Calculated properties

Calculations on HgPtF6 (R-3) with MACE-MPA-0 (machine-learned potential) yield a bulk modulus of 31 GPa.

With r2SCAN, we obtain for Zr2CoSi2 (C2/m) a bulk modulus of 160 GPa.

With r2SCAN, we obtain for Lu3O4I (P4/mmm) (on the lattice of Lu3O4At) a bulk modulus of 54 GPa.

Calculations on NbTi2InB (P4/mmm) with PET-OMat-S (machine-learned potential) yield a bulk modulus of 136 GPa.

With r2SCAN+rVV10, we obtain for C7H7N5O2S (P-1) a bulk modulus of 13 GPa.

Calculations on Li2NiO3 (C2/m) with r2SCAN+U yield a bulk modulus of 134 GPa.

With r2SCAN, we obtain for CaMg6Zn6 (P6/mmm) a bulk modulus of 55 GPa.

With r2SCAN, we obtain for La4Zn2N (C2/m) a bulk modulus of 47 GPa.

With r2SCAN, we obtain for Mg4LaAl3 (P4/mmm) a bulk modulus of 50 GPa.

Calculations on Ba2Zn2Bi2O (P63/mmc) with r2SCAN+rVV10 yield a bulk modulus of 47 GPa.

With PBEsol, we obtain for Ti3Bi2Sb (Cmcm) a bulk modulus of 97 GPa.

With r2SCAN, we obtain for Sr3UO6 (P21/c) a bulk modulus of 102 GPa.